Calculated properties

Crystal & Symmetry & Functional & Remark & Result \\
\hline
galena (PbS) & Fm-3m & SCAN+rVV10 & - & cell volume 209.2 Å³; number of atoms in the cell 8 \\
Li4FeSnO6 & C2 & r2SCAN+U & - & cell volume 222.0 Å³; number of atoms in the cell 24; volume per atom 9.250 Å³ \\
tetragonal LaAgMo2O8 & I-4 & r²SCAN & - & cell volume (24 atoms) 334.3 Å³ \\
triclinic Cu5In2Al3O10 & P-1 & r²SCAN & - & cell volume 226.8 Å³; number of formula units Z 1 \\
Rh3Co2Al5 & C2/m & GGA-PBE & - & cell volume 256.4 Å³; number of formula units Z 2 \\
rhombohedral Na8SF6 & R-3 & PET-MAD-S 1.6+D3(BJ) (machine-learned potential) & - & cell volume (hexagonal axes, Z = 3) 675.8 Å³; volume per atom 15.02 Å³ \\
cubic Na2Sn2O3 & I213 & r2SCAN+rVV10 & - & cell volume 450.0 Å³; number of formula units Z 4; volume per atom 16.07 Å³ \\
rhombohedral CrHgO2 & R-3m & GGA-PBEsol & - & cell volume (hexagonal axes) 158.9 Å³; number of atoms in the cell 12; volume per atom 13.25 Å³ \\
orthorhombic SrCaSn2O6 & Imm2 & rigid-ion Morse (force field) & - & cell volume 258.7 Å³; number of formula units Z 2 \\
MnIr2In4 & R-3m & BEEF-vdW & not the ground state & cell volume (hexagonal axes) 411.8 Å³; number of atoms in the cell 21 \\
HgMg4O5 & I4/mmm & GGA-PBEsol & - & cell volume (20 atoms) 215.3 Å³ \\
monoclinic Bi2SbS2 & C2/m & r²SCAN & - & cell volume (Z = 4) 582.2 Å³; volume per atom 29.11 Å³ \\